formula  space group  theory  result  measured
orthorhombic CsSnBr3  Pnma  DFT-r2SCAN  shear modulus G 8 GPa; modulus of elasticity in tension 21 GPa  -
HoZnIn  P6_3/mmc  DFT-r2SCAN  shear modulus G 49 GPa; modulus of elasticity in tension 121 GPa  -
HfRh2Cu  P4/mmm  DFT-r2SCAN  shear modulus G 89.1 GPa; modulus of elasticity in tension 234 GPa; Poisson's ratio 0.31; volumetric mass density 12.8 g/cm^3; inverse volume compressibility 209 GPa; universal anisotropic index 0.53  -
PtSe2  R-3m  r2SCAN+rVV10  shear modulus G 24.1 GPa; modulus of elasticity in tension 61.2 GPa; Poisson's ratio 0.27; volumetric mass density 8.89 g/cm^3; inverse volume compressibility 28.0 GPa; universal anisotropic index 4.9  PtSe2 (P-3m1): density 9.53 g/cm³